DFT results

Task: estimate the r²SCAN result for orthorhombic thorium digermanide (ThGe2) (Cmmm).
Answer: cell volume V 282.1 Å³ and number of formula units Z 4

Q: What does r²SCAN give for tetragonal Au2 Eu1 P2 (I4/mmm)?
A: The cell volume V is 194.4 Å³, the number of atoms in the cell is 10 and the volume per atom is 19.44 Å³.

Task: estimate the r²SCAN result for Ca10V6O25 (P-6).
Answer: cell volume V 587.5 Å³ and number of formula units Z 1

Task: estimate the PET-MAD-S 1.6+D3(BJ) (machine-learned potential) result for tetragonal yttrium titanium oxysulfide (Y2Ti2O5S2) (I4/mmm).
Answer: cell volume V 322.2 Å³, number of atoms in the cell 22 and volume per atom 14.65 Å³

Task: estimate the SevenNet-0 (machine-learned potential) result for ScAlO3 (I4/mcm).
Answer: cell volume V 194.5 Å³, number of atoms in the cell 20 and volume per atom 9.725 Å³

Q: What does r²SCAN give for rhombohedral C4 V1 W3 (R3m)?
A: The cell volume V (hexagonal axes, 24 atoms) is 242.4 Å³.

Q: What does r²SCAN give for hexagonal Ge1 Te1 Zr2 (P63/mmc)?
A: The cell volume V (Z = 2) is 189.5 Å³ and the volume per atom is 23.69 Å³.

Q: What does r²SCAN give for rhombohedral Na1 Rh1 Te2 (R-3m)?
A: The cell volume V (hexagonal axes) is 304.7 Å³ and the number of formula units Z is 3.

Q: What does r²SCAN give for tetragonal Ca1 O4 Sr1 (I422)?
A: The cell volume V is 151.1 Å³, the number of atoms in the cell is 12 and the volume per atom is 12.59 Å³.

Q: What does r²SCAN+rVV10 give for triclinic C18H17FN2O (P-1)?
A: The cell volume V (Z = 2) is 719.2 Å³.

Q: What does PBE+D3(BJ) give for orthorhombic Al1 H1 O2 (Pmmn)?
A: The cell volume V (Z = 2) is 64.38 Å³.

Q: What does r²SCAN+D4 give for hexagonal Ca1 Cl1 N1 Sr1 (P-6m2)?
A: The cell volume V is 166.2 Å³ and the number of atoms in the cell is 8.